r²SCAN run on Nb2SiO5 [P-1] finished: mass per unit volume = 5.14 g/cc, crystal binding energy relative to isolated atoms = 6.70 eV/atom
r²SCAN run on Sr2ZnGeS5 [C2/c] finished: mass per unit volume = 3.56 g/cc, energy relative to the most stable decomposition products = 119 meV/atom, crystal binding energy relative to isolated atoms = 4.01 eV/atom
r²SCAN run on Fe2GaB2 [Cmcm] finished: mass per unit volume = 6.88 g/cc, energy relative to the most stable decomposition products = 60 meV/atom, crystal binding energy relative to isolated atoms = 5.06 eV/atom, D(E_F) = 0.40 per eV per atom
PBEsol run on Fe2AsCl [R3m] finished: mass per unit volume = 6.181 g/cc, mean nearest-neighbour (NN) spacing = 2.277 Å, lattice constant a = 2.997 Å, cell parameter along the c axis = 23.01 Å, mean Cl-site bond distance (CN = 4) = 2.312 Å